Simulation summary

Al$_{2}$CuSiP$_{4}$ (I$\bar{4}$2m, no. 121) / a learned potential, quasi-harmonic to first order, at constant pressure, on a structure that the potential relaxed and DFT didn't / heat capacity at constant pressure at 300 K by a learned potential: 168.0 J/(mol K)
Fe$_{2}$MoB$_{2}$ (Pmc2$_{1}$, no. 26) / a learned potential, quasi-harmonic to first order, at constant pressure, on a structure that the potential relaxed and DFT didn't / heat capacity at constant pressure at 300 K by a learned potential: 98.5 J/(mol K)
Y4Ge3 (I-43d) / a learned potential, quasi-harmonic to first order, at constant pressure, on a structure that the potential relaxed and DFT didn't / heat capacity at constant pressure at 300 K by a learned potential: 168.7 J/(mol K)
LuRu2Sb (#225) / a learned potential, quasi-harmonic to first order, at constant pressure, on a structure that the potential relaxed and DFT didn't / heat capacity at constant pressure at 300 K by a learned potential: 96.0 J/(mol K)
Zr$_{5}$Si$_{3}$B (P6$_{3}$/mcm, no. 193) / a learned potential, quasi-harmonic to first order, at constant pressure, on a structure that the potential relaxed and DFT didn't / heat capacity at constant pressure at 300 K by a learned potential: 198.9 J/(mol K)
Zr$_{3}$C$_{2}$ (Fddd, no. 70) / a learned potential, quasi-harmonic to first order, at constant pressure, on a structure that the potential relaxed and DFT didn't / heat capacity at constant pressure at 300 K by a learned potential: 98.5 J/(mol K)
BaTa$_{2}$O$_{6}$ (barium metatantalate) (Fm$\bar{3}$m, no. 225) / PET-MAD, quasi-harmonic to first order, at constant pressure (on a structure that the potential relaxed and DFT didn't) / heat capacity at constant pressure at 300 K by a learned potential: 183.6 J/(mol K)
Ga$_{3}$Ta$_{5}$ (I4/mcm, no. 140) / a learned potential, quasi-harmonic to first order, at constant pressure, on a structure that the potential relaxed and DFT didn't / heat capacity at constant pressure at 300 K by a learned potential: 192.0 J/(mol K)
Mg2Ir5B2As (P4/mbm) / a learned potential, quasi-harmonic to first order, at constant pressure, on a structure that the potential relaxed and DFT didn't / heat capacity at constant pressure at 300 K by a learned potential: 221 J/(mol K)
Zr5Rh3H (P63/mcm) / a learned potential, quasi-harmonic to first order, at constant pressure, on a structure that the potential relaxed and DFT didn't / heat capacity at constant pressure at 300 K by a learned potential: 208.8 J/(mol K)
PbSrBa (Pnma, no. 62) / a learned potential, quasi-harmonic to first order, at constant pressure, on a structure that the potential relaxed and DFT didn't / heat capacity at constant pressure at 300 K by a learned potential: 75.6 J/(mol K)
LiNi2CrO4 (I4/mmm) / a learned potential, quasi-harmonic to first order, at constant pressure, on a structure that the potential relaxed and DFT didn't / heat capacity at constant pressure at 300 K by a learned potential: 155.2 J/(mol K)
cubic Laves phase LuCo2 (Fd-3m) / a learned potential, quasi-harmonic to first order, at constant pressure, on a structure that the potential relaxed and DFT didn't / heat capacity at constant pressure at 300 K by a learned potential: 72.6 J/(mol K)
NaCa3N (P63/mmc) / a learned potential, quasi-harmonic to first order, at constant pressure, on a structure that the potential relaxed and DFT didn't / heat capacity at constant pressure at 300 K by a learned potential: 116.0 J/(mol K)
ScAs (Fm-3m) / PET-OMAD, quasi-harmonic to first order, at constant pressure (on a structure that the potential relaxed and DFT didn't) / heat capacity at constant pressure at 300 K by a learned potential: 47.4 J/(mol K)
YGe (Pnma, no. 62) / a learned potential, quasi-harmonic to first order, at constant pressure, on a structure that the potential relaxed and DFT didn't / heat capacity at constant pressure at 300 K by a learned potential: 48.2 J/(mol K)
Bi$_{2}$HgCs$_{4}$ (R$\bar{3}$m, no. 166) / a learned potential, quasi-harmonic to first order, at constant pressure, on a structure that the potential relaxed and DFT didn't / heat capacity at constant pressure at 300 K by a learned potential: 177.8 J/(mol K)
Hf$_{3}$Si$_{2}$ (P4/mbm, no. 127) / PET-OMAD, quasi-harmonic to first order, at constant pressure (on a structure that the potential relaxed and DFT didn't) / heat capacity at constant pressure at 300 K by a learned potential: 116.0 J/(mol K)
La2Hg2Cd12Zn3 (R-3m) / a learned potential, quasi-harmonic to first order, at constant pressure, on a structure that the potential relaxed and DFT didn't / heat capacity at constant pressure at 300 K by a learned potential: 484 J/(mol K)
NdOs2B2 (Fddd) / PET-OMat, quasi-harmonic to first order, at constant pressure (on a structure that the potential relaxed and DFT didn't) / heat capacity at constant pressure at 300 K by a learned potential: 102.5 J/(mol K)
CdHg$_{2}$PdLi$_{4}$ (I4/mmm, no. 139) / a learned potential, quasi-harmonic to first order, at constant pressure, on a structure that the potential relaxed and DFT didn't / heat capacity at constant pressure at 300 K by a learned potential: 193.6 J/(mol K)
TcAlSi (P4/nmm) / PET-OMAD, quasi-harmonic to first order, at constant pressure (on a structure that the potential relaxed and DFT didn't) / heat capacity at constant pressure at 300 K by a learned potential: 65.1 J/(mol K)
CoNbB$_{3}$ (Cmcm, no. 63) / a learned potential, quasi-harmonic to first order, at constant pressure, on a structure that the potential relaxed and DFT didn't / heat capacity at constant pressure at 300 K by a learned potential: 84.5 J/(mol K)
MgHo$_{3}$C (Pm$\bar{3}$m, no. 221) / PET-OMat, quasi-harmonic to first order, at constant pressure (on a structure that the potential relaxed and DFT didn't) / heat capacity at constant pressure at 300 K by a learned potential: 118.5 J/(mol K)